When tetragonal ScSi₂ (scandium disilicide) (space group I4₁/amd, tetragonal) is calculated with DFT-r2SCAN, the room-temperature resistivity is 24.0 μΩ-cm. When the Au₃Ba–a-HfO₂ interface is calculated with r2SCAN with HSE06 band edges (remark: a learned potential made the glass; doubtful), the hole barrier height is 4.35 eV. We ran r2SCAN+rVV10 on triclinic Ag₂AsSe₅ (space group P1, triclinic) and found that its ωp is 1.44 eV, its Fermi velocity vF (rms) is 2.16 ×10⁵ m/s, its bulk resistivity × electron mean free path is 55.0 ×10⁻¹⁶ Ω m², its lowest Drude plasma frequency is 1.21 eV, its largest principal plasma frequency is 1.80 eV and its product of resistivity and electron mean free path along the most favourable axis is 37.0 ×10⁻¹⁶ Ω m². When a two-dimensional (2D) nanosheet of monoclinic TaMoS₃Te (space group P2/m, monoclinic) (1-layer slab) is calculated with r2SCAN+SOC, the near-Fermi-level density of states (DOS, window half-width ≈ 0.2 eV) is 0.496 states/eV per atom. We ran r2SCAN+rVV10 on triclinic C₁₁H₁₄AuCl₄NOS (space group P1̄, triclinic) and found that its average QTAIM atomic volume of Cl is 30.4 Å³. We ran DFT-PBEsol on hexagonal NbPd₂Al (space group P6₃/mmc, hexagonal) and found that its E_f is -0.49 eV per atom. When a sheet of Ge2SeTe (+1.5% biaxial strain in its plane) is calculated with DFT (LDA), the E_strained − E_unstrained is 3.853 meV/atom and the mean normal membrane stress (tension positive) is 0.963 N/m. When orthorhombic Sc₂V₄Si₅ (space group Ibam, orthorhombic) is calculated with DFT-r2SCAN, the max. atomic-sphere spin moment ms is 0.72 μB.